First-principles data

ZrSiO₄ (I4₁/amd, #141), hydrogen interstitial complexed with zirconium-site yttrium (Hᵢ–Y_Zr) / r2SCAN / transition level ε(0/2-) measured from the VBM: 4.19 eV
Ga₂Se₅ (I4/m, #87) / r2SCAN / formation enthalpy: -0.46 eV atom⁻¹
ordered FeRh₃Al₁.₅Ga₀.₅ (I4mm, #107) / r2SCAN / net spin moment: 0.73 μB per atom
Rh₃Ni₃V₂ (Pmmm, #47) / r²SCAN + spin-orbit coupling / μ₀M_spin: 0.07 T
Cu₂Ca₃ (P4/mbm, #127), copper-site zinc (ZnCu), sublattice concentration 1/12 / PBEsol / density of states within about 0.4 eV of the Fermi energy: 0.676 states/eV per atom
Ba₃P₆N₈O₆ (P3̄, #147) / SevenNet-0 (machine-learned potential) / formation enthalpy: -1.64 eV atom⁻¹
Mn2CoGe (F-43m), -3% biaxial strain in the (001) plane, other dimensions held / PET-OMat-S (machine-learned potential) / frequency of the lowest Γ-point optical mode (negative values denote imaginary frequencies): 236.1 cm⁻¹
SnLa₄SeS₂ (P2/m, #10) / r²SCAN+rVV10 / single-crystal elastic constant C11: 119 GPa / single-crystal elastic constant C12: 39.1 GPa / single-crystal elastic constant C13: 53.4 GPa / single-crystal elastic constant C22: 119 GPa / single-crystal elastic constant C23: 55.2 GPa / single-crystal elastic constant C33: 102 GPa
SnAl₂Rh₂ (P3̄m1, #164), keeping the Rh₂In₂Sn lattice / rev-vdW-DF2 / theoretical E_g: 0.00 eV
PuFe2GeC (Cmcm) / r2SCAN / minimum iron–carbon bond distance d_min: 1.85 Å / minimum iron–germanium bond distance d_min: 2.43 Å / minimum plutonium–carbon bond distance d_min: 2.60 Å
GaNb3N4 (Pm-3m), wavelength: 800, thickness: 10 / PBEsol, from the optical spectrum / Drude plasma frequency: 8.19 eV
TiLiI₄ (P2/m, #10) / HSE06 / theoretical E_g: 2.37 eV
orthorhombic SiSe₂(010)/monoclinic BiS₂(101̄) stack / r²SCAN+rVV10 with HSE06 band edges / ΔE_v (SiSe₂ relative to BiS₂): -0.684 eV / ΔE_c (SiSe₂ relative to BiS₂): 0.546 eV
ZnSr₂TeO₆ (C2/m, #12) / r2SCAN / Sr-site V_zz: -2.81 ×10²¹ V/m² / EFG asymmetry parameter η at the Sr site: 0.50 / absolute value of the nuclear quadrupole coupling constant of strontium: 20.7 MHz / Sr NQR frequency ν_NQR (highest line): 3.38 MHz / Zn-site V_zz: -0.61 ×10²¹ V/m² / EFG asymmetry parameter η at the Zn site: 0.90
SnGa₂AuSr (Imm2, #44) / PBEsol / density of states within about 0.2 eV of the Fermi energy: 0.312 states/eV per atom
Bi₂AuRb₂Cs₃ (R3̄m, #166) / r²SCAN shifted to the HSE06 gap + spin-orbit coupling / theoretical excess of the optical onset over the energy gap: 0.52 eV / photon energy hν at the 10 per micron onset of direct absorption: 1.66 eV / α_dir(589 nm): 24 per μm / ideal solar cell efficiency for a 0.5 μm thick absorber with direct absorption only: 16.1 %
In₅RuSc₆ (Cmmm, #65) / r2SCAN / ε″ (interband, 0.5 eV): 39 / ε″ (interband, 0.75 eV): 40 / ε″ (interband, 1 eV): 35 / ε″ (interband, 1.25 eV): 39 / ε″ (interband, 1.5 eV): 32 / ε″ (interband, 2 eV): 20
GaCr₃C (Pm3̄m, #221) / r2SCAN / 450 nm reflectance: 49 % / 550 nm reflectance: 51 % / 633 nm reflectance: 50 % / 650 nm reflectance: 51 %
trigonal TiS₂(0001)/cubic BaF₂(111) stack / r²SCAN+rVV10 with HSE06 band edges / ΔE_v (TiS₂ relative to BaF₂): 2.93 eV / ΔE_c (TiS₂ relative to BaF₂): -5.30 eV
VGe₂ (P6₂22, #180) / MACE-MPA-0 (machine-learned potential) / formation enthalpy: -0.16 eV atom⁻¹
TaOI₂ (C2/m, #12), oxygen-site chlorine (ClO), in equilibrium with the host's decomposition products / r²SCAN+rVV10 with HSE06 band edges (remark: further charges may be stable) / defect formation energy ΔH_D,q (q = 0, E_F = E_V): 2.35 eV / defect formation energy ΔH_D,q (q = -1, E_F = E_V): 4.39 eV
SnAgTi (F4̄3m, #216) / PBEsol (remark: not the ground state) / elastic modulus C12: 90.06 GPa / elastic modulus C44: 42.57 GPa / maximum local spin moment: 0.491 μB / free-carrier plasma energy averaged over all directions: 2.876 eV / ⟨ρλ⟩ (orientational average): 15.02 10⁻¹⁶ Ω m² / polycrystalline Poisson's ratio ν (Hill average): 0.373
La₆Ge₃S₁₄ (P3, #143), holes in the valence band / r²SCAN + spin-orbit coupling / thermopower S with 1e+18 carriers/cm³ at 900 K: 666 uV/K / thermopower S with 1e+19 carriers/cm³ at 900 K: 472 uV/K / thermopower S with 1e+20 carriers/cm³ at 900 K: 272 uV/K / thermopower S with 1e+21 carriers/cm³ at 900 K: 51 uV/K
MgZr2Rh4Zn (R-3m) / r2SCAN / ratio of absorption cross-section to particle volume for a small sphere suspended in water at wavelengths of 400 to 700 nm: 15 μm²/μm³ / ratio of absorption cross-section to particle volume for a small sphere suspended in water at wavelengths of 700 to 1350 nm: 4.9 μm²/μm³
Sc₅Y (R32, #155) / r2SCAN / magnetisation μ_0M: 0.30 T / spin polarization at E_F: -18 %
Pm-3m ScAl3(100) on R-3m CuAlO2(01-12) / r²SCAN+rVV10 / shortest interatomic distance across the interface: 1.84 Å / interface dipole: 0.442 eV
Sr2CdSbP (Cmc21) / r²SCAN+rVV10 / Cd-site V_zz: -5.22 ×10²¹ V/m² / EFG asymmetry parameter η at the Cd site: 0.59 / Sb-site V_zz: -21.8 ×10²¹ V/m² / EFG asymmetry parameter η at the Sb site: 0.70 / absolute value of the nuclear quadrupole coupling constant of antimony: 286 MHz / Sb NQR frequency ν_NQR (highest line): 79.6 MHz
Pt₅Rh₆Fe (Immm, #71) / r2SCAN / plasma energy: 3.51 eV / square root of the mean-square Fermi velocity: 2.32 ×10⁵ m/s / ρλ: 10.4 ×10⁻¹⁶ Ω m² / lowest Drude plasma frequency: 3.22 eV / highest plasma frequency ω_p in any direction: 3.77 eV / ρλ along the most favorable axis: 9.06 ×10⁻¹⁶ Ω m²
IrInBaO₆ (P312, #149) / r2SCAN (remark: has imaginary modes; may be too low, without LO-TO splitting) / high-frequency edge of the phonon DOS: 723 cm⁻¹
hexagonal LaCu₂(101̄1) deposited on double perovskite Ca₃WO₆(101̄) / r²SCAN+rVV10 / shortest interatomic distance across the interface: 1.98 Å / interface dipole: 0.14 eV
CH4LiN3 (P21/c) / r²SCAN+rVV10 / C 2p electron count per atom (filled states): 1.8 / occupied C 2p band center relative to the valence band maximum: -5.73 eV / N 2p electron count per atom (filled states): 4.2 / occupied N 2p band center relative to the valence band maximum: -3.81 eV / H 1s electron count per atom (filled states): 0.5 / occupied H 1s band center relative to the valence band maximum: -7.12 eV
alpha-PbO2-type GeO₂ (Pbcn, #60), strained +3% in shear between [010] and [100] / r²SCAN+D3(BJ)-ATM / E_strained − E_unstrained: 4.601 meV/atom / shear stress: 5.395 GPa